DFT results

[HSE] γ-gallium selenide, Ga-site vacancy, on the 3a site, fractional coordinates 0, 0, 0.1 (remark: further charges may be stable): zero phonon line (hole capture at charge -2) = 1.59 eV, relaxation energy (hole capture at charge -2) = 0.45 eV, mean phonon energy (hole capture at charge -2) = 11 meV, lower bound on the Huang Rhys factor (hole capture at charge -2) = 41.9, classical barrier to nonradiative capture (hole capture at charge -2) = 0.72 eV, emission peak if radiative (hole capture at charge -2) = 1.14 eV
[GGA-PBEsol] hexagonal Mg2CaBN3 [P63/mmc]: density of states within about 0.4 eV of the Fermi level = 0.209 states/eV per atom, shear modulus (Hill average) = 26.94 GPa, Young's modulus (Hill average) = 73.17 GPa, elastic constant C11 = 115.0 GPa, elastic constant C12 = 83.00 GPa, elastic constant C13 = 36.86 GPa
[r²SCAN] RbPt3 [Pmmn]: states at Fermi level with spin-orbit coupling = 0.73 per eV per atom, cohesive energy with spin-orbit coupling = 4.19 eV/atom
[r²SCAN] orthorhombic ZnScCrS4 [Imma] (remark: without LO-TO splitting): top optical phonon = 394 cm⁻¹
[HSE] Cd4ZnS5 [R3m]: calculated least direct gap = 2.23 eV, calculated band gap with spin-orbit coupling = 2.20 eV
[r2SCAN+rVV10] melt-quenched amorphous GeTeS (atomic ratio Ge:Te:S = 19:44:37) (remark: a learned potential made the glass; the alloy has partly unmixed): mean Born charge (Ge) = 2.78 e, mean Born charge (S) = -1.58 e, mean Born charge (Te) = 0.12 e
[r2SCAN with independent particles and HSE06's gap, where absorption reaches 1 per μm] orthorhombic CaY2Ge4O12 [Cmme]: photon energy at which absorption reaches 1 per μm = 5.41 eV
[r2SCAN+SOC] tetragonal InLa2Zn3Al4 [P-4m2]: density of states within about 0.2 eV of the Fermi level = 0.255 states/eV per atom
[HSE06+BSE] triclinic C10H16N2Se2 [P-1], 1 GPa: binding energy of the lowest direct exciton = 1.081 eV, energy of the lowest bright exciton = 2.755 eV
[r²SCAN] GeSi3 [P-4m2]: gap slope with pressure = -21.5 meV/GPa, calculated gap slope with log volume = 1.96 eV, calculated least direct gap slope with log volume = 1.73 eV, hydrostatic bulk modulus = 90.9 GPa
[r2SCAN+rVV10] KBiHgSe3 [P21/m]: nearest neighbours (Hg–Se) = 2.65 Å, nearest neighbours (Bi–Se) = 2.74 Å, nearest neighbours (K–Se) = 3.32 Å
[HSE] YPt2Ga, slab cut parallel to the (10-10) plane, about 11 Å thick, orientation given in the ordered crystal's axes, with gold in place of the outermost platinum: calculated band gap = 0.00 eV